According to PBE0, Zr2BaF10 (space group P21/c, no. 14) has a theoretical lowest direct bandgap of 9.82 eV, a mass density of 3.63 g/cm3 and an energy relative to competing phases of 12 meV atom⁻¹. When Zr2BaF10 (β) is measured, the density is 4.35 g/cm³. At the r2SCAN+D4 level, Ge2ON2 (space group Cmc21, no. 36) shows a magnetization M of 0.00 μ_B/atom. At the DFT (r2SCAN) level, the (111) surface of AgO (space group Fm-3m) shows a work function Φ of 6.14 eV. According to hybrid DFT (HSE06), Bi2SrLi4 (space group R-3m, no. 166) has a theoretical lowest direct bandgap of 1.31 eV. At the a relaxation time of 10 fs in r2SCAN with spin-orbit coupling level, palladium bromide (PdBr2) (space group C2/c, no. 15) (temperature: 600, doping: 21) shows a peak thermoelectric power factor (PF) for electrons at 600 K with a constant relaxation time of 10 fs of 33.0 μW/(cm K²) and a peak thermoelectric power factor (PF) for holes at 600 K with a constant relaxation time of 10 fs of 19.1 μW/(cm K²). According to HSEsol, KGeON (space group Pca21, no. 29) has a magnetization M of 0.00 μ_B/atom. According to DFT (r2SCAN), FeMn2Sr8N8 (space group C2/m, no. 12) has a volume per atom of 18.9 Å³ per atom. At the DFT (r2SCAN) level, λ-tantala shows a formation energy per atom of -3.07 eV/atom. Measurements on Ta2O5 (β) find a formation enthalpy of -489 kcal/mol (powder, 298.15 K, combustion bomb calorimetry).